Computed values

hexagonal TiS [P6$_{3}$/mmc] by DFT (r2SCAN) → superconducting temperature at other mu star (0.10) 4.2 K, superconducting temperature at other mu star (0.16) 1.6 K
orthorhombic HfZnGaAl [Pmmm] by DFT (r2SCAN) → superconducting temperature at other mu star (0.10) 0.00 K, superconducting temperature at other mu star (0.16) 0.00 K
Ca3Al2Si2 [Immm] by DFT (r2SCAN) → superconducting temperature at other mu star (0.10) 0.00 K, superconducting temperature at other mu star (0.16) 0.00 K
D019 ZrNi3 [P63/mmc] by DFT (r2SCAN) → superconducting temperature at other mu star (0.10) 0.00 K, superconducting temperature at other mu star (0.16) 0.00 K
InSb-IV [Cmcm] by DFT (r2SCAN) → superconducting temperature at other mu star (0.10) 4.9 K, superconducting temperature at other mu star (0.16) 3.1 K
hexagonal Zr$_{5}$AlSn$_{3}$ [P6$_{3}$/mcm] by PBEsol + spin-orbit coupling → superconducting temperature at other mu star (0.10) 0.90 K, superconducting temperature at other mu star (0.16) 0.17 K
orthorhombic Sr$_{4}$Pd$_{5}$P$_{5}$ [Cmcm] by DFT (PBEsol) → superconducting temperature at other mu star (0.10) 0.36 K, superconducting temperature at other mu star (0.16) 0.00 K
hexagonal BaZnSn [P6$_{3}$/mmc] by PBEsol + spin-orbit coupling → superconducting temperature at other mu star (0.10) 0.00 K, superconducting temperature at other mu star (0.16) 0.00 K
cubic Li$_{3}$Hg [Fm$\bar{3}$m] by DFT (r2SCAN) → superconducting temperature at other mu star (0.10) 3.5 K, superconducting temperature at other mu star (0.16) 2.0 K
tetragonal LaRhIn$_{5}$ [P4/mmm] by DFT (r2SCAN) → superconducting temperature at other mu star (0.10) 0.00 K, superconducting temperature at other mu star (0.16) 0.00 K
SrPt5 [P6/mmm] by DFT (r2SCAN) → superconducting temperature at other mu star (0.10) 0.11 K, superconducting temperature at other mu star (0.16) 0.00 K